Within r²SCAN, Sr2AgCuO4 (P4/mmm) is found to have an E_form of -1.81 eV atom⁻¹.
Within the study of a defect (r²SCAN+rVV10, against HSE06's band edges), H at an interstitial site in boron monosulfide (R3m) is found to have a defect formation energy for a midgap Fermi level, minimized over the allowed atomic chemical potentials of 2.66 eV.
Within r²SCAN, Sc3MnAl3Si2 (P-62m) is found to have an E_form of -0.64 eV atom⁻¹.
ordered GaAs0.6Sb0.4 (R3m) was studied in r²SCAN, where its lowest zone-centre optic mode frequency (negative when imaginary) equals 37.84 1/cm, its orientation-averaged phonon thermal conductivity at 300 K equals 21.10 W/(m·K), its lattice thermal conductivity perpendicular to the c axis at 300 K equals 23.67 W/(m·K) and its isotopically pure lattice thermal conductivity κ_pure at 300 K, averaged over x, y and z equals 21.58 W/(m·K).
Within r²SCAN+U, CsTl2CeCl6 (P21/c) is found to have an energy above hull (E_hull) of 32 meV/atom and a D_calc of 4.11 g cm⁻³.
TlSrMnBr5 (C2/c) was studied in r²SCAN+U+rVV10, where its energy above hull (E_hull) equals 90 meV/atom, its D_calc equals 4.31 g cm⁻³ and its formation energy with SOC equals -1.519 eV atom⁻¹.
Within r²SCAN+rVV10 with HSE06 band edges, Ba vacancy in rock-salt BaS (Fm-3m) (remark: further charges may be stable) is found to have an emission FWHM at 300 K for electron capture in charge state +2 of 0.63 eV.
Within r²SCAN, Co5Ge (C2/m) is found to have a site magnetic moment (max.) of 1.95 Bohr magnetons, a net magnetization of 1.51 T, an absolute spin polarisation at the Fermi level of 57 % and an energy of the lowest non-ferromagnetic order relative to the ferromagnetic state of 108 meV per magnetic atom.
ScNi5 (Cmmm) was studied in SCAN, where its electronic DOS in a window of about ±0.2 eV centered on the Fermi energy equals 0.738 states/eV per atom, its spin polarization near the Fermi level equals -54.89 % and its largest local magnetic moment (spin contribution) equals 0.580 Bohr magnetons.
VWB3 (Cmcm) was studied in r²SCAN, where its elastic stiffness constant C11 equals 537 GPa, its elastic stiffness constant C12 equals 210 GPa, its elastic stiffness constant C13 equals 155 GPa, its elastic stiffness constant C22 equals 612 GPa, its elastic stiffness constant C23 equals 191 GPa and its elastic stiffness constant C33 equals 659 GPa.
Within r²SCAN, Ce3EuErN5 (Cm) is found to have a D_calc of 8.47 g cm⁻³, a ΔE vs. competing phases of 19 meV/atom and a density of states at the Fermi energy of 0.86 per eV per atom.
Within r²SCAN+rVV10, K4EuGe2Se6 (C2) is found to have an average Bader volume of K of 21.7 Å3, an average Bader volume of Eu of 22.2 Å3, an average Bader volume of Ge of 17.1 Å3 and an average Bader volume of Se of 40.9 Å3.
Within r²SCAN, a ZnAlSiAsTe3(31-1) slab (Cm) is found to have an E_surf of 0.39 J m-2.
Pm-3m SrHg(100) on Pnma CaH2(011) was studied in r²SCAN+rVV10 with HSE06 band edges (remark: this method failed a lab check: a barrier's change between two metals on one substrate), where its n-type barrier height equals 1.47 eV and its p-type barrier height equals 2.66 eV.
Within MS1, Hf2Ti4CN5 (P3m1) is found to have an electronic DOS in a window of about ±0.4 eV centered on the Fermi energy of 0.345 states/eV per atom.
Electrons in cubic double perovskite Sr2MgTeO6 (Fm-3m) was studied in r²SCAN + SOC, where its S (600 K, doping 1e+18 cm⁻³) equals -466 μV K⁻¹, its S (600 K, doping 1e+19 cm⁻³) equals -272 μV K⁻¹ and its S (600 K, doping 1e+20 cm⁻³) equals -106 μV K⁻¹.